Computed values

URh2Ge2 (space group I4/mmm) by r²SCAN → total spin moment 0.18 μB/formula unit
magnesium titanium nitride Mg$_2$Ti$_5$N$_7$ (space group C2/m, no. 12) by r²SCAN → total spin moment 0.00 μB/formula unit
ErTlSeTe (space group R3m, no. 160) by HSEsol (remark: another spin order may be lower) → total spin moment 2.82 μB/formula unit
lithium silver platinum fluoride Li$_2$AgPtF$_8$ (space group Cmmm, no. 65) by r²SCAN → total spin moment 0.00 μB/formula unit
V$_3$Mn$_2$Co intermetallic (space group P4/mmm, no. 123) by PBEsol+SOC → total spin moment 1.55 μB/formula unit
CoPd intermetallic (space group P-3m1, no. 164) by LDA → total spin moment 2.03 μB/formula unit
CoAgAu$_5$ intermetallic (space group R3m, no. 160) by r²SCAN (remark: another spin order may be lower) → total spin moment 1.98 μB/formula unit
NiPd intermetallic (space group R-3m, no. 166) by r²SCAN → total spin moment 1.10 μB/formula unit
lanthanum rhodium silicide LaRh$_2$Si$_2$ (space group I4/mmm, no. 139) by r²SCAN → total spin moment 0.00 μB/formula unit
Pd$_6$PtAu$_2$Cd$_9$ intermetallic (space group Cmmm, no. 65) by r²SCAN → total spin moment 0.00 μB/formula unit
Zr2HgN (space group P63/mmc) by r²SCAN → total spin moment 0.00 μB/formula unit
TlIn2UCl8 (space group P2/m) by r2SCAN+rVV10 → total spin moment 1.00 μB/formula unit